First-principles data

Task: estimate the DFT (r2SCAN) result for Pd8Ga2Te [Immm].
Answer: ε_1 at 633 nm -6.1 and imaginary permittivity ε″ at 633 nm 22

Task: estimate the DFT (r2SCAN) result for GdSb2O4Cl [P4/mmm].
Answer: valence-band separation E_v1 − E_v2 within the VBM spin channel 0.00 eV